DFT results

copper beryllium gallium selenide (CuBe2GaSe4) (space group I-42m)
functional: DFT (r2SCAN)
number of 3d electrons per copper atom in filled states: 9.8
occupied Cu 3d band centre relative to the VBM: -1.50 eV
number of 4s electrons per gallium atom in filled states: 1.0
occupied Ga 4s band centre relative to the VBM: -7.61 eV
number of 4p electrons per gallium atom in filled states: 1.7
number of 4p electrons per selenium atom in filled states: 4.5

hafnium tin oxide (HfSnO4) (space group Cmmm)
functional: DFT (r2SCAN)
cell volume per atom: 12.3 Å³/atom

chalcopyrite CuAlTe2, Mg_{Al} defect
functional: hybrid DFT (HSE06)
(0/-) acceptor level above the valence band: 0.06 eV
(0/-) acceptor level below the conduction band: 2.21 eV

NaCl-type MgSe
functional: hybrid DFT (HSE06)
max. Γ phonon freq. (computed cell): 328.1 1/cm